{"compound": "SbS", "space_group": "P-3m1, trigonal", "method": "r2SCAN+rVV10", "volume per atom [Å³/atom]": 25.8}
{"compound": "parawollastonite (monocalcium silicate)", "space_group": "P2₁/c, monoclinic", "method": "r²SCAN", "Λ at κ_cum/κL = 0.5 (r2SCAN phonon BTE, 300 K) [nm]": 38.5, "4ph scattering rate Γ_4ph normalised by the total rate for heat-carrying modes at 300 K (BTE with r2SCAN force constants) [%]": 8.0}
{"compound": "LaYSe₂", "space_group": "R3m, rhombohedral", "method": "r2SCAN+rVV10", "T_lum (film thickness 10 nm) [%]": 67, "width of the hyperbolic region [eV]": 0.00, "mean ε2 over 800–2500 nm (interband only, no Drude term)": 35}
{"compound": "Mn7Rh8P", "space_group": "Pm-3m", "system": "double counting: fixed, kelvin: 600", "method": "r2SCAN+DMFT at 600 K with a fixed double counting", "magnetic-ion character at the poorer band edge in DMFT, set to 0 if gapless or if a wide band determines the gap [%]": 0.00}